Calculated properties

Compound	Symmetry	System	Theory	Remark	Result
Ni3Zn7	#12	-	r²SCAN	-	ΔH_f -0.18 eV per atom
Cs3La3UTe8	#166	-	r2SCAN+rVV10	-	shortest U–Te bond length 3.10 angstrom; shortest La–Te bond length 3.22 angstrom; shortest Cs–Te bond length 3.81 angstrom
NbIrZn	#63	-	r²SCAN	-	Nb 4d projected DOS at the Fermi level (states/eV per Nb atom) 0.74; Ir 5d projected DOS at the Fermi level (states/eV per Ir atom) 0.34; Zn 3d projected DOS at the Fermi level (states/eV per Zn atom) 0.011
Sc2Al3Ge	R-3m	-	r²SCAN	-	calculated band gap E_g 0.00 eV
Si0.28125Ge0.65625Sn0.0625/GeSn (Sn fraction 0.09375) interface on Ge(001)	-	-	HSE06 + spin-orbit coupling	-	CBM of the second layer relative to the first layer -0.038 eV; VBM of the first layer relative to the second layer -0.338 eV; calculated bandgap of the first layer 0.835 eV; calculated bandgap of the second layer 0.459 eV
C16H10O2S	#2	-	r2SCAN + spin-orbit coupling	-	r2SCAN E_g w/ SOC 1.67 eV
GdNiBi	F-43m	-	r2SCAN and HSE06	-	highest infrared-active longitudinal optical mode frequency 167 cm^-1
2D heterostructure MoSe2/MoS2	-	-	r2SCAN+rVV10	-	E_b 17.46 meV Å⁻²; interlayer spacing 3.484 angstrom; interface dipole barrier -0.027 eV
RbTlNiBr6	#149	-	r2SCAN+U+rVV10	-	mean Bader charge on rubidium atoms 0.86 e; mean Bader charge on thallium atoms 1.17 e; mean Bader charge on nickel atoms 1.04 e; mean Bader charge on bromine atoms -0.51 e
Ag2MgGeTe4	Pmn21	temperature: 900, bands: hse06, carriers: holes, doping: 19	perturbation theory (r2SCAN)	-	ion-clamped dielectric constant passed to AMSET 8.9
TlCuInF6	#74	-	r²SCAN	-	hull distance 36 meV per atom; cohesive energy 3.80 eV per atom; ρ 5.35 g/cc; energy of formation including the spin-orbit interaction -2.258 eV per atom
C6H8N10S2Zn	#2	-	r2SCAN+rVV10	-	hydrostatic pressure coefficient of the energy gap -118 meV/GPa; calculated slope of E_g versus the natural logarithm of volume 1.63 eV; calculated direct band gap deformation potential ∂E_g,dir/∂ln V 1.63 eV; bulk modulus B 13.9 GPa
Cs3CePu2Se6	C2/m	-	r2SCAN+rVV10	-	mean atoms-in-molecules (AIM) basin volume for Cs 38.3 Å³; mean atoms-in-molecules (AIM) basin volume for Ce 21.7 Å³; mean atoms-in-molecules (AIM) basin volume for Pu 22.2 Å³; mean atoms-in-molecules (AIM) basin volume for Se 38.1 Å³
FeCoP2	#11	-	r²SCAN	-	elastic stiffness C46 0.9 GPa
BaNb7O9	#123	-	r²SCAN	-	absorptive part ε_2 of the interband dielectric function averaged from 800 to 2500 nm 18
C10H18O4	#2	-	r2SCAN+rVV10	-	C 2p orbital occupancy per atom 2.8; centre of gravity of the occupied C 2p states with respect to the top of the valence band -3.85 eV; H 1s orbital occupancy per atom 0.7; centre of gravity of the occupied H 1s states with respect to the top of the valence band -4.02 eV; O 2p orbital occupancy per atom 4.5; centre of gravity of the occupied O 2p states with respect to the top of the valence band -3.00 eV
(H3O)2SiF6·2H2O	#14	-	r2SCAN+rVV10	-	hull distance 0.0 meV per atom; cohesive energy 3.94 eV per atom; ρ 2.05 g/cc
ScZrCu	#69	-	r²SCAN	-	shortest Cu–Cu bond length 2.51 angstrom; shortest Sc–Cu bond length 2.77 angstrom; shortest Zr–Zr bond length 2.89 angstrom
Hf8C4N3	#12	-	r²SCAN	-	total DOS at the Fermi energy calculated with SOC 0.21 per eV per atom; cohesive energy with SOC 7.61 eV per atom
Sc2SeS2	#71	zirconium-for-scandium substitution	r2SCAN with HSE06 band edges	-	ZPL (h⁺ capture at q = 0) 1.88 eV; relaxation energy for hole capture in charge state 0 0.23 eV; average phonon energy for hole capture in charge state 0 35 meV; Huang–Rhys factor S (lower bound, hole capture, q = 0) 6.4; classical activation barrier to radiationless hole capture at a centre of charge 0 3.01 eV; photoluminescence peak energy for radiative recombination of a valence-band hole with the defect in charge state 0 1.65 eV
MgAl4	#164	spin-orbit: if heavy	r2SCAN with the coupling to phonons	-	Sommerfeld constant from r2SCAN with any spin-orbit coupling correction included 6.44 mJ/(mol K²)
Tl2TiO3	#62	-	r²SCAN	-	shear modulus 14.8 GPa; Young's modulus 37.2 GPa; Poisson coefficient 0.26; ρ 7.22 g/cc; bulk modulus B 25.6 GPa; universal anisotropy index A^U 0.32
AgTi4	#139	-	GGA-PBEsol	-	volume per atom 16.6 Å³ per atom
Rb3PmSm2S6	#12	-	r2SCAN+rVV10	4f levels left out	hull distance 0.0 meV per atom; ρ 4.37 g/cc
SrCuAsF7	#2	-	r²SCAN	-	ΔH_f -2.67 eV per atom
Pd9BiSb2	#123	-	r²SCAN	-	imaginary dielectric function ε_2 (interband only) at 3 eV 11; imaginary dielectric function ε_2 (interband only) at 5 eV 7.2
Nb2Ru3Zn	#65	-	r²SCAN	metallic, and in good metals electrons carry most of the heat	K/μ 2.35; longitudinal elastic wave velocity (v_l) 6.03 km s⁻¹; shear wave velocity 3.14 km s⁻¹; Debye velocity 3.52 km s⁻¹; T_D 425 K; minimum lattice thermal conductivity 1.1 W/mK
BaAu2GeSe2S2	#5	-	r2SCAN+rVV10	-	Ba-projected mean phonon frequency 68 cm^-1; Au-projected mean phonon frequency 75 cm^-1; Ge-projected mean phonon frequency 203 cm^-1; Se-projected mean phonon frequency 150 cm^-1; S-projected mean phonon frequency 249 cm^-1
RbBiBe2Cl8	#148	-	r2SCAN+rVV10	-	splitting of the top two valence bands 0.00 eV
YCu3Pd4O12	#204	-	r2SCAN+U	-	ΔH_f -1.06 eV per atom
Fe3Ge	Fm-3m	-1.2% uniaxial strain along [111]	HSE	-	minimum optical phonon frequency ω_min at the Γ point (imaginary modes negative) 166.8 cm^-1
RbZnInO3	#11	-	HSE	-	calculated smallest valence-to-conduction band separation at the same k-point 2.90 eV; calculated band gap with SOC 2.87 eV